First-principles data

r2SCAN run on Mg2Ge3O8 (C2/m) finished: specific heat (300 K) = 0.584 kJ/(kg K)